Q: What does DFT (PBE) give for ZnSe in Fm-3m (remark: doubtful: it includes the strain energy of another functional's geometry)?
A: The E − EZB is 313.0 meV atom⁻¹.

Q: What does r2SCAN+rVV10 give for Pb2RaF6 in I4/mmm, no. 139?
A: The lowest optical phonon frequency is 43 cm⁻¹ and the highest phonon frequency is 341 cm⁻¹.